Simulation summary

Within DD-RSH-CAM with spin-orbit coupling, AgHgS (No. 12) is found to have a calculated lowest direct band-to-band transition energy minus band gap in DD-RSH-CAM of 0.11 eV.